compound	symmetry	method	result
TiCuZnCd	No. 47	optB88-vdW	electronic density of states near the Fermi level (within about 0.2 eV) 0.869 states/eV per atom
Cs$_2$UB$_2$O$_7$	No. 15	DFT (r2SCAN)	average Bader volume of Cs 35.9 Å3; average Bader volume of U 14.7 Å3; average Bader volume of B 1.8 Å3; average Bader volume of O 17.2 Å3
Sc$_2$RhAl	No. 123	DFT (r2SCAN)	3d-projected local density of states at the Fermi level per eV per scandium atom 0.54; 4d-projected local density of states at the Fermi level per eV per rhodium atom 0.62; 3p-projected local density of states at the Fermi level per eV per aluminum atom 0.23
hexagonal La(0001) on top of ScAl$_3$(111)	-	r²SCAN+rVV10	separation work 2.07 J/m^2; shortest nearest-neighbour distance across the interface 3.01 Å; contact potential difference -1.03 eV